Formula & Symmetry & System & Functional & Formation energy before relaxation [eV] & Δμ$_{tot}$ [μB] \\
\hline
alpha-Cu2P2O7 & C2/c & neutral P vacancy, P-rich & r²SCAN & 14.99 & 1 \\